Calculated properties

rhombohedral GaGe₂Si₄As (R3m, #160) (temperature: 300) was studied in r2SCAN, where its lattice thermal conductivity in its best direction at 300 K by the Boltzmann equation in r2SCAN equals 55.67 W/(m K), its mean lattice thermal conductivity with one isotope of each element at 300 K by the Boltzmann equation in r2SCAN equals 55.87 W/(m K), its share of the heat-carrying phonons' scattering that is by four-phonon collisions at 300 K by the Boltzmann equation in r2SCAN equals 7.9 %, its free path beyond which half of the heat is carried at 300 K by the Boltzmann equation in r2SCAN equals 153.2 nm, its lattice thermal conductivity along a at 300 K by the Boltzmann equation in r2SCAN equals 55.67 W/(m K) and its lattice thermal conductivity along b at 300 K by the Boltzmann equation in r2SCAN equals 55.67 W/(m K). Within r2SCAN, trigonal PbNd₃Sn₃TaO₁₄ (P3₁21, #152) (temperature: 300) is found to have a lattice thermal conductivity in its best direction at 300 K by the Boltzmann equation in r2SCAN of 1.50 W/(m K), a mean lattice thermal conductivity with one isotope of each element at 300 K by the Boltzmann equation in r2SCAN of 1.52 W/(m K), a share of the heat-carrying phonons' scattering that is by four-phonon collisions at 300 K by the Boltzmann equation in r2SCAN of 17.0 %, a free path beyond which half of the heat is carried at 300 K by the Boltzmann equation in r2SCAN of 7.1 nm, a lattice thermal conductivity along a at 300 K by the Boltzmann equation in r2SCAN of 1.50 W/(m K) and a lattice thermal conductivity along b at 300 K by the Boltzmann equation in r2SCAN of 1.50 W/(m K). Within r2SCAN, Ba3Ga3TaSi2O14 (P321) is found to have a lattice thermal conductivity in its best direction at 300 K by the Boltzmann equation in r2SCAN of 4.00 W/(m K). Within r2SCAN+rVV10, orthorhombic Cs₂TlAs₇ (P2₁2₁2₁, #19) (temperature: 300) is found to have a lattice thermal conductivity in its best direction at 300 K by the Boltzmann equation in r2SCAN of 0.22 W/(m K), a mean lattice thermal conductivity with one isotope of each element at 300 K by the Boltzmann equation in r2SCAN of 0.20 W/(m K), a share of the heat-carrying phonons' scattering that is by four-phonon collisions at 300 K by the Boltzmann equation in r2SCAN of 14.0 %, a free path beyond which half of the heat is carried at 300 K by the Boltzmann equation in r2SCAN of 8.7 nm, a lattice thermal conductivity along a at 300 K by the Boltzmann equation in r2SCAN of 0.22 W/(m K) and a lattice thermal conductivity along b at 300 K by the Boltzmann equation in r2SCAN of 0.20 W/(m K). Within r2SCAN, Al2Ge2O7 (C2/c) is found to have a lattice thermal conductivity in its best direction at 300 K by the Boltzmann equation in r2SCAN of 12.50 W/(m K). TlLaTe2 (R-3m) was studied in r2SCAN+rVV10, where its lattice thermal conductivity in its best direction at 300 K by the Boltzmann equation in r2SCAN equals 1.25 W/(m K). tetragonal ordered Mg₀.₂₅Zn₀.₇₅Te (I4̄2m, #121) was studied in r2SCAN+rVV10, where its lattice thermal conductivity in its best direction at 300 K by the Boltzmann equation in r2SCAN equals 13.15 W/(m K). Within r2SCAN+rVV10, cubic Ru₂TaIn (Fm3̄m, #225) (temperature: 300) (remark: without scattering by electrons) is found to have a lattice thermal conductivity in its best direction at 300 K by the Boltzmann equation in r2SCAN of 24.19 W/(m K), a mean lattice thermal conductivity with one isotope of each element at 300 K by the Boltzmann equation in r2SCAN of 26.12 W/(m K), a lattice thermal conductivity along a at 300 K by the Boltzmann equation in r2SCAN of 24.19 W/(m K), a lattice thermal conductivity along b at 300 K by the Boltzmann equation in r2SCAN of 24.19 W/(m K) and a lattice thermal conductivity along c at 300 K by the Boltzmann equation in r2SCAN of 24.19 W/(m K).